Simulation summary

compound & space group & system & measured & functional & remark & Sommerfeld coefficient [mJ/(mol K²)] \\
\hline
SrNi₂Ge₂ & #139 & (101) facet, 3.8 Å thick & - & PBEsol+DMFT & - & 4.740 \\
MgZrPdGa & #216 & - & - & PBEsol+DMFT & - & 3.696 \\
Zr₃Co₄Zn & #166 & - & - & PBEsol+DMFT & - & 41.120 \\
alpha-MoB & - & at 4 GPa & MoB (phase not stated) at ambient pressure: Sommerfeld coefficient = 2.32 mJ/(mol K²) & PBEsol+DMFT & - & 1.600 \\
Mn3Fe5 & Pmm2 & - & - & PBEsol+DMFT & - & 33.016 \\
InMnGaH₆ & #149 & - & - & PBEsol+DMFT & - & 38.502 \\
AgIn₂NiBiSb & #5 & at 2 GPa & - & PBEsol+DMFT & - & 7.098 \\
ScHfIrCo & #216 & - & - & PBEsol+DMFT & - & 14.896 \\
V4Cr & R-3m & - & - & PBEsol+DMFT & - & 21.530 \\
BaIrRhP₂ & #119 & - & - & PBEsol+DMFT & - & 6.160 \\
CaFeN3 & Cmcm & - & - & PBEsol+DMFT & - & 10.835 \\
Ni₂Te & #63 & - & - & PBEsol+DMFT & - & 10.443 \\
Au₃Pd & #139 & - & - & PBEsol+DMFT & - & 2.732 \\
Y5Rh2O12 & C2/m & at 8 GPa & - & PBEsol+DMFT & - & 70.78 \\
CaNi₄Sb₂ & #136 & - & - & PBEsol+DMFT & - & 22.512 \\
LaCr₂Si₂C & #123 & - & - & PBEsol+DMFT & - & 19.614 \\
Y₂Pd₃Pt₃Si & #1 & - & - & PBEsol+DMFT & - & 7.038 \\
Ag₂CoSn & #194 & with the lattice vectors of Mg₂CoSn & - & PBEsol+DMFT & - & 18.644 \\
hexagonal Fe₃Ge & - & ε = +2.4% along [0001], all other strain components zero & - & PBEsol+DMFT & - & 105.28 \\
TiCoNiCu & #99 & (110) facet, 4.2 Å thick & - & PBEsol+DMFT & - & 9.436 \\
CrNi₃ & #139 & - & - & PBEsol+DMFT & - & 28.712 \\
BaTiRuO₆ & #162 & - & - & PBEsol+DMFT & - & 10.395 \\
NaFeS₂ & #12 & - & - & PBEsol+DMFT & not the ground state & 6.524 \\
Ni₂CuSe₆ & #12 & uniaxial strain ε = -1% along [010] & - & PBEsol+DMFT & - & 11.016 \\
CoNi₄Pd & #123 & - & - & PBEsol+DMFT & - & 134.34 \\
BaSrAgCuO4 & Pmmm & - & - & PBEsol+DMFT & - & 2.216 \\
Pt3Pd3Ge2Si & P-6 & - & - & PBEsol+DMFT & - & 3.771 \\
Ni₆Zn₂C & #123 & - & - & PBEsol+DMFT & - & 10.530 \\
Co₃N & #182 & - & - & PBEsol+DMFT & - & 41.64 \\
TiGe2 & - & (0001) film, about 11 Å thick, with Hf for the outermost Ti & - & PBEsol+DMFT & - & 3.531 \\
Ir₂Co₂NiAl₅ & #12 & - & - & PBEsol+DMFT & - & 25.45 \\
V₆CO₂ & #162 & - & - & PBEsol+DMFT & - & 25.119 \\